* SrAl2PbO6 [P4/mmm]: GGA-PBEsol unit cell volume 107.3 Å³, number of formula units Z 1, volume per atom 10.73 Å³
* Ni2TiHf [R-3m]: r²SCAN unit cell volume (hexagonal axes) 180.0 Å³, number of formula units Z 3
* CrTi5 [Cmmm]: r²SCAN unit cell volume (12 atoms) 204.2 Å³, volume per atom 17.02 Å³
* Sn3VS5Se3 [Cm]: SevenNet-0 (machine-learned potential) unit cell volume (24 atoms) 589.4 Å³